First-principles data

Task: estimate the DFT (r2SCAN) result for orthorhombic SrNi2Si3 (strontium nickel silicide) (Cmcm, No. 63).
Answer: real permittivity ε′ at 633 nm -1.2 and imaginary permittivity ε″ at 633 nm 21

Task: estimate the DFT (PBEsol) result for Sr6Te4SSe (C2/m) (remark: doubtful).
Answer: effective mass of electrons 0.37 mₑ

Q: What does r2SCAN+U give for monoclinic Pr2MnTiO6 (praseodymium manganese titanium oxide) (P21/c, No. 14)?
A: The mass density is 6.32 g/cc and the formation energy with respect to competing phases is -26 meV/atom.

Task: estimate the DFT (r2SCAN) result for tetragonal Hf-Nb-Ir compound Hf4NbIr3 (I4/mmm, No. 139).
Answer: mean atomic volume 18 Å^3/atom

Task: estimate the DFT (r2SCAN) result for orthorhombic TiTa2Si6 (titanium tantalum silicide) (C222, No. 21).
Answer: Ti 3d partial density of states at the Fermi level per eV per Ti atom 0.46, Ta 5d partial density of states at the Fermi level per eV per Ta atom 0.40 and Si 3p partial density of states at the Fermi level per eV per Si atom 0.072

Q: What does r2SCAN shifted to the HSE06 gap give for rhombohedral Li4GaAl3O8 (lithium gallium aluminum oxide) (R-3m, No. 166)?
A: The direct absorption edge (α = 1 μm⁻¹) is 7.64 eV, the theoretical absorption threshold measured from the band-gap energy is 0.17 eV, the direct absorption edge (α = 10 μm⁻¹) is 7.92 eV, the direct-transition absorption coefficient α(589 nm) is 0.00 per μm and the maximum theoretical PV efficiency for a 0.5-micrometer-thick absorber (direct absorption only) is 0.0 %.

Task: estimate the DFT (r2SCAN) result for trigonal GdMgCuAs2 (gadolinium magnesium copper arsenide) (P3m1, No. 156).
Answer: separation of the two highest valence bands in the VBM spin channel 0.00 eV

Q: What does r2SCAN with HSE06 band edges give for a tantalum substitutional on hafnium in orthorhombic Ba3HfF10 (barium hafnium fluoride) (Cmcm, No. 63)?
A: The (+/0) defect level above the top of the valence band is 5.98 eV, the (+/0) defect level below the bottom of the conduction band is 2.97 eV and the (0/−) defect level above the top of the valence band is 8.40 eV.

Q: What does r2SCAN with spin–orbit coupling give for tetragonal TlAgI2 (thallium silver iodide) (I4/mcm, No. 140)?
A: The r2SCAN-calculated gap including spin-orbit effects is 1.48 eV.

Task: estimate the DFT (PBEsol) result for a cadmium substitutional on silicon in ilmenite-type zinc metasilicate (R-3, No. 148) (1 in 14).
Answer: total spin magnetic moment of the cell 2 μ_B and maximum atom-resolved spin moment 0.219 μ_B

Task: estimate the DFT (r2SCAN) result for tetragonal NbMn4P2 (niobium manganese phosphide) (P42/mnm, No. 136).
Answer: avg. Bader charge (Nb) 1.29 e, avg. Bader charge (Mn) 0.33 e and avg. Bader charge (P) -1.30 e

Q: What does TM give for trigonal MoCr3Al2C2 (molybdenum chromium aluminum carbide) (P3m1, No. 156)?
A: The mean atomic volume is 11 Å^3/atom.

Task: estimate the r2SCAN+rVV10 result for Cs6TlAs3 (P21/m).
Answer: average QTAIM atomic volume of Cs 37.9 Å³, average QTAIM atomic volume of Tl 31.4 Å³ and average QTAIM atomic volume of As 45.1 Å³

Task: estimate the DFT (r2SCAN) result for Zr5Rh3 (P63/mcm).
Answer: room-temperature resistivity 180 micro-ohm cm

Q: What does r2SCAN+rVV10 give for Rb2Hg2ThI6 (C2/m)?
A: The average QTAIM atomic volume of Rb is 31.7 Å³, the average QTAIM atomic volume of Hg is 44.8 Å³, the average QTAIM atomic volume of Th is 23.0 Å³ and the average QTAIM atomic volume of I is 53.6 Å³.

Q: What does DFT (r2SCAN) give for tetragonal Sr5Cu2O8 (strontium copper oxide) (I4/mmm, No. 139)?
A: The compression modulus is 107 GPa.

Q: What does r2SCAN+rVV10 give for Li(100) (Im-3m) deposited on NbP(001) (I41md)?
A: The closest atomic contact across the interface is 2.44 Å.

Task: estimate the DFT (r2SCAN) result for hexagonal Zr5Bi3P (zirconium bismuth phosphide) (P63/mcm, No. 193).
Answer: mean atomic volume 22 Å^3/atom

Q: What does r2SCAN+rVV10 give for triclinic KY2CuBr8 (potassium yttrium copper bromide) (P-1, No. 2)?
A: The energy above the convex hull is 80 meV/atom, the cohesion energy is 3.88 eV per atom and the mass density is 3.88 g/cc.

Q: What does vdW-DF2 give for Al substituting for Ga (site 1 of 2) in InGaSe2 (R3m) (1 in 8)?
A: The ΔE_sub is -0.7 eV.

Q: What does HISS give for hexagonal dimanganese nitride (Mn2N) (P63/mmc, No. 194) (at 2 GPa)?
A: The lowest ω_opt(Γ) (< 0 if imaginary) is 144.6 cm-1.

Q: What does r2SCAN with HSE06 band edges give for the ZrAl3/Ga2AsP(110) contact (remark: this method failed its lab check)?
A: The n-type Schottky barrier height is 1.21 eV and the p-type Schottky barrier height is 0.60 eV.

Q: What does DFT (r2SCAN) give for the (113) surface plane of tetragonal Ir2Pt6BeSi3 (iridium platinum beryllium silicide) (P-4m2, No. 115)?
A: The surface energy is 2.1 J/m2.

Task: estimate the r2SCAN+rVV10 result for rhombohedral NaYTeSe (R3m, No. 160).
Answer: theoretical minimum direct band gap with spin-orbit coupling 2.41 eV

Q: What does DFT (r2SCAN) give for BaGa(BO3)F2 (P63/m)?
A: The electric field gradient Vzz at Ba is -1.31 ×10²¹ V/m², the η of the EFG at Ba is 0.00, the unsigned quadrupole coupling constant (QCC) of Ba is 7.49 MHz, the highest Ba NQR frequency is 3.74 MHz, the electric field gradient Vzz at Ga is 5.87 ×10²¹ V/m² and the η of the EFG at Ga is 0.00.

Task: estimate the DFT (r2SCAN) result for hexagonal Sc4C2BiP (P-6m2, No. 187).
Answer: mean atomic volume 17 Å^3/atom

Q: What does DFT (r2SCAN) give for triclinic Cr7TiO12 (chromium titanium oxide) (P1, No. 1)?
A: The average on-site plus induced spin moment μs per Ti is 0.73 μ_B.

In experiments on HgSe (zincblende, F-43m), the bulk modulus is 51.7 GPa.
Q: What does DFT (r2SCAN) give for HgSe (R3m)?
A: The compression modulus is 50 GPa.

Task: estimate the hybrid DFT (HSE06) result for H on an interstitial site at the C54-TiSi2(111)/Si(001) interface (1.12×10¹⁴ per cm²) (remark: an idealized interface; the same calculation in r2SCAN failed its lab check).
Answer: electron SBH 0.49 eV and p-type Schottky barrier height 0.66 eV

Task: estimate the DFT (r2SCAN) result for tetragonal Sr2Au3InGe4 (strontium gold indium germanide) (P-4m2, No. 115).
Answer: R(450 nm) 50 %, R(550 nm) 52 %, R(633 nm) 52 % and R(650 nm) 52 %

Task: estimate the HSE06 with spin–orbit coupling result for electrons in monoclinic indium(III) chloride (InCl3) (C2/m, No. 12).
Answer: maximum S²σ/τ at 300 K 4.4 ×10¹⁰ W/(m K² s), maximum S²σ/τ at 600 K 11 ×10¹⁰ W/(m K² s) and maximum S²σ/τ at 900 K 17 ×10¹⁰ W/(m K² s)

Q: What does r2SCAN+rVV10+SOC give for tetragonal CaIn2Sb (calcium indium antimonide) (P4/mmm, No. 123) (remark: doubtful)?
A: The average band velocity magnitude at EF is 8.072 10⁵ m/s.